crystal & symmetry & theory & result \\
\hline
PbZr3N2 & P-6m2 & DFT-r2SCAN & cell volume 191.6 Å³; number of atoms in the cell 12 \\
InBi & P63mc & DFT-PBEsol & unit-cell volume 151.7 Å³; number of atoms in the cell 4 \\
In$_{6}$PtBa & P4/mmm & DFT-r2SCAN & unit cell volume 212.0 Å³; number of atoms in the cell 8 \\
RhCo$_{2}$Y$_{2}$Ge & C2/m & DFT-r2SCAN & unit-cell volume (12 atoms) 194.8 Å³; volume per atom 16.24 Å³ \\
Cl2 F4 K1 Rb1 Ti1 & Cm & mBEEF & cell volume V 375.7 Å³; number of atoms in the cell 18 \\
AlGaZr$_{6}$ & P$\bar{6}$m2 & DFT-r2SCAN & unit-cell volume 166.8 Å³; number of formula units Z 1 \\
BaCaCu & P4/nmm & r2SCAN+SOC & volume of the conventional unit cell (6 atoms) 202.7 Å³ \\
PtTiTe$_{4}$ & P2/m & rev-vdW-DF2 & cell volume V 159.8 Å³; number of formula units Z 1; volume per atom 26.64 Å³ \\
WNbCSi & Pmm2 & DFT-PBEsol & cell volume V (4 atoms) 53.53 Å³ \\
PbAuSb & F$\bar{4}$3m & OFR2 & volume of the unit cell 320.8 Å³; number of atoms in the cell 12; volume per atom 26.73 Å³ \\
InGa4AlP6 & P3m1 & DFT-r2SCAN & volume of the conventional unit cell 254.2 Å³; number of formula units Z 1 \\
Al$_{2}$Cs$_{4}$O$_{5}$ & P$\bar{3}$m1 & DFT-r2SCAN & unit cell volume 231.6 Å³; number of atoms in the cell 11 \\